With DFT (PBEsol), we obtain for Sc2Ti2ReAl3 (space group I-4m2) a volume of the unit cell of 266.0 Å³, a number of formula units Z of 2 and a volume per atom of 16.63 Å³.
Calculations on Na₃AuO (space group Pm3̄m) with r2SCAN+rVV10 yield a volume of the unit cell (Z = 1) of 91.85 Å³.
With r2SCAN+rVV10, we obtain for CsHS₂O₇ (space group P1̄) a volume of the unit cell of 331.8 Å³ and a number of atoms in the cell of 22.
With hybrid DFT (HSE06), we obtain for cubic AgMgF₃ a volume of the unit cell (5 atoms) of 61.40 Å³.
Calculations on Ga₂O₃ (space group R3m) with SCAN+rVV10 yield a volume of the unit cell (hexagonal axes, 15 atoms) of 152.5 Å³.
With DFT (r2SCAN), we obtain for Pd2CuBi (space group Fm-3m) a volume of the unit cell of 269.9 Å³ and a number of atoms in the cell of 16.
With DFT (r2SCAN), we obtain for hexagonal MoP a volume of the unit cell (2 atoms) of 28.84 Å³.
Calculations on ordered Sn₀.₁₈₇₅Si₀.₁₂₅Ge₀.₆₈₇₅ (space group Pm) with DFT (r2SCAN) yield a volume of the unit cell of 394.2 Å³, a number of atoms in the cell of 16 and a volume per atom of 24.64 Å³.
With DFT (LDA), we obtain for SbP₂ (space group P2₁/m) a volume of the unit cell (6 atoms) of 120.0 Å³ and a volume per atom of 20.00 Å³.
With r2SCAN+rVV10, we obtain for KBaHI₂ (space group P4/nmm) a volume of the unit cell of 340.6 Å³ and a number of atoms in the cell of 10.
Calculations on B4NPAs2 (space group Pm) with GFN1-xTB (tight binding) yield a volume of the unit cell (8 atoms) of 87.69 Å³ and a volume per atom of 10.96 Å³.
Calculations on TlBa2NbO6 (space group C2/m) with DFT (r2SCAN) yield a volume of the unit cell of 299.2 Å³ and a number of formula units Z of 2.
Calculations on Li₂CuAs (space group F4̄3m) with DFT (r2SCAN) yield a volume of the unit cell of 209.1 Å³ and a number of atoms in the cell of 16.
Calculations on Ba₂Pb₃SnS₆ (space group C2) with hybrid DFT (HSE06) yield a volume of the unit cell of 690.0 Å³, a number of formula units Z of 2 and a volume per atom of 28.75 Å³.
With DFT (PBEsol), we obtain for Ti₂MoPt (space group P4/mmm) a volume of the unit cell (4 atoms) of 60.97 Å³.
With DFT (r2SCAN), we obtain for ordered CsHg₀.₇₅Zn₀.₂₅In₀.₅Al₀.₅Te₃ (space group C2/c) a volume of the unit cell (96 atoms) of 3803 Å³.